Task: estimate the PBEsol result for Ga₄SbPBi₂ [#82].
Answer: volume of the unit cell 440.2 Å³, number of formula units Z 2 and volume per atom 27.51 Å³

Task: estimate the r2SCAN result for CaCu₂Al₂ intermetallic [#129].
Answer: unit-cell volume 178.0 Å³ and number of formula units Z 2

Task: estimate the MACE-MPA-0 (machine-learned potential) result for BaSrTiMnO₆ [#47].
Answer: unit cell volume 124.2 Å³ and number of formula units Z 1

Task: estimate the r2SCAN result for the thorium cobalt boride Th₂Co₆B [#225].
Answer: unit cell volume 487.4 Å³, number of formula units Z 4 and volume per atom 13.54 Å³

Task: estimate the r2SCAN result for Rb2MoCl6 [Fm-3m].
Answer: unit cell volume (36 atoms) 999.6 Å³

Task: estimate the PET-OMAD-S (machine-learned potential) result for MgLa6In [Cm].
Answer: unit cell volume (16 atoms) 494.4 Å³

Task: estimate the r2SCAN result for the nickel tin antimonide Ni₃SnSb [#187].
Answer: cell volume (5 atoms) 76.45 Å³

Q: What does SOGGA give for WC-type RuB?
A: The cell volume is 19.68 Å³ and the number of formula units Z is 1.

Q: What does r2SCAN give for CaRhAl₁₁ intermetallic [#12]?
A: The unit-cell volume is 439.4 Å³ and the number of atoms in the cell is 26.

Q: What does PBEsol give for Ru4Ni3 [C2/m]?
A: The volume of the unit cell is 170.1 Å³ and the number of formula units Z is 2.

Task: estimate the PET-OMat-S (machine-learned potential) result for the indium gallium aluminum arsenide InGa₃AlAs₅ [#160].
Answer: unit cell volume (hexagonal axes) 746.9 Å³ and number of formula units Z 3

Task: estimate the r2SCAN result for TaRu₂ intermetallic [#62].
Answer: cell volume (Z = 4) 180.2 Å³